1. Ce2Ac2O7 (Fd-3m): DFT-r2SCAN mean phonon frequency (Ce) 165 cm-1, mean phonon frequency (Ac) 98 cm-1, mean phonon frequency (O) 331 cm-1
2. HfVGe (#139): DFT-r2SCAN mean phonon frequency (Hf) 127 cm-1, mean phonon frequency (V) 229 cm-1, mean phonon frequency (Ge) 210 cm-1
3. SrPtRuO6 (P312): DFT-r2SCAN mean phonon frequency (Sr) 118 cm-1, mean phonon frequency (Pt) 182 cm-1, mean phonon frequency (Ru) 243 cm-1, mean phonon frequency (O) 424 cm-1
4. BaYAgSe<sub>2</sub>S (#63): r2SCAN+rVV10 mean phonon frequency (Ag) 92 cm-1, mean phonon frequency (Ba) 83 cm-1, mean phonon frequency (Y) 136 cm-1, mean phonon frequency (Se) 132 cm-1, mean phonon frequency (S) 233 cm-1
5. BaGdF<sub>5</sub> (#15): DFT-r2SCAN mean phonon frequency (Ba) 105 cm-1, mean phonon frequency (Gd) 147 cm-1, mean phonon frequency (F) 258 cm-1
6. Y<sub>2</sub>Bi<sub>4</sub>S<sub>9</sub> (#165): r2SCAN+rVV10 mean phonon frequency (Y) 138 cm-1, mean phonon frequency (Bi) 76 cm-1, mean phonon frequency (S) 202 cm-1
7. MoNiP<sub>8</sub> (#163): DFT-r2SCAN mean phonon frequency (Mo) 168 cm-1, mean phonon frequency (Ni) 242 cm-1, mean phonon frequency (P) 317 cm-1
8. Rb<sub>3</sub>KTl<sub>4</sub>Cl<sub>8</sub> (#166): r2SCAN+rVV10 mean phonon frequency (Rb) 79 cm-1, mean phonon frequency (K) 108 cm-1, mean phonon frequency (Tl) 41 cm-1, mean phonon frequency (Cl) 112 cm-1
9. TeSe2 (R-3m): r2SCAN+rVV10 mean phonon frequency (Te) 95 cm-1, mean phonon frequency (Se) 114 cm-1
10. MgB (#166): r2SCAN+rVV10 mean phonon frequency (Mg) 251 cm-1, mean phonon frequency (B) 594 cm-1
11. CaY<sub>2</sub>Te<sub>2</sub>Se<sub>2</sub> (#10): r2SCAN+rVV10 mean phonon frequency (Ca) 167 cm-1, mean phonon frequency (Y) 138 cm-1, mean phonon frequency (Te) 100 cm-1, mean phonon frequency (Se) 133 cm-1
12. Rb<sub>3</sub>Sc<sub>3</sub>HfSe<sub>8</sub> (#166): r2SCAN+rVV10 mean phonon frequency (Rb) 80 cm-1, mean phonon frequency (Sc) 199 cm-1, mean phonon frequency (Hf) 103 cm-1, mean phonon frequency (Se) 141 cm-1
13. Hf<sub>3</sub>Ni<sub>4</sub>Sb<sub>2</sub>As<sub>2</sub> (#121): DFT-r2SCAN mean phonon frequency (Hf) 133 cm-1, mean phonon frequency (Ni) 201 cm-1, mean phonon frequency (Sb) 159 cm-1, mean phonon frequency (As) 167 cm-1
14. Cs4K2CuSi2O8 (P42/mnm): DFT-r2SCAN mean phonon frequency (Cs) 67 cm-1, mean phonon frequency (K) 144 cm-1, mean phonon frequency (Cu) 208 cm-1, mean phonon frequency (Si) 559 cm-1, mean phonon frequency (O) 415 cm-1
15. Sm2(CN2)3 (C2/m): DFT-r2SCAN mean phonon frequency (Sm) 133 cm-1, mean phonon frequency (C) 865 cm-1, mean phonon frequency (N) 579 cm-1
16. Ruddlesden–Popper Sr<sub>4</sub>Ru<sub>3</sub>O<sub>10</sub> (#64): DFT-r2SCAN mean phonon frequency (Sr) 130 cm-1, mean phonon frequency (Ru) 248 cm-1, mean phonon frequency (O) 378 cm-1
17. Sr2LaCoMnO7 (Cm): r2SCAN+U mean phonon frequency 285 cm-1, Debye temperature of the mean phonon frequency 547 K, widest phonon gap 0 cm-1, zero point energy 53.1 meV/atom, isochoric specific heat at 298 K 0.464 J/(g K)
18. LiGaGeO<sub>4</sub> (#148): DFT-r2SCAN mean phonon frequency (Li) 438 cm-1, mean phonon frequency (Ga) 252 cm-1, mean phonon frequency (Ge) 296 cm-1, mean phonon frequency (O) 481 cm-1
19. Sc4Se5S (C2/m): DFT-r2SCAN mean phonon frequency (Sc) 194 cm-1, mean phonon frequency (Se) 139 cm-1, mean phonon frequency (S) 212 cm-1
20. ordered Sr<sub>0.2</sub>Ca<sub>0.8</sub>S (#12): DFT-r2SCAN mean phonon frequency (Sr) 132 cm-1, mean phonon frequency (Ca) 182 cm-1, mean phonon frequency (S) 212 cm-1
21. Rb<sub>2</sub>CoF<sub>6</sub> (#225): r2SCAN+U mean phonon frequency (Rb) 81 cm-1, mean phonon frequency (Co) 384 cm-1, mean phonon frequency (F) 305 cm-1
22. Ba3Hf2MoO9 (C2/m): r2SCAN+U mean phonon frequency (Ba) 104 cm-1, mean phonon frequency (Hf) 167 cm-1, mean phonon frequency (Mo) 250 cm-1, mean phonon frequency (O) 384 cm-1
23. YCuZrS4 (Imma): DFT-r2SCAN mean phonon frequency (Y) 153 cm-1, mean phonon frequency (Cu) 105 cm-1, mean phonon frequency (Zr) 153 cm-1, mean phonon frequency (S) 245 cm-1
24. NaSn(C<sub>2</sub>O<sub>4</sub>)F·H<sub>2</sub>O (#2): r2SCAN+rVV10 mean phonon frequency (Na) 185 cm-1, mean phonon frequency (Sn) 120 cm-1, mean phonon frequency (H) 1690 cm-1, mean phonon frequency (C) 963 cm-1, mean phonon frequency (O) 471 cm-1, mean phonon frequency (F) 275 cm-1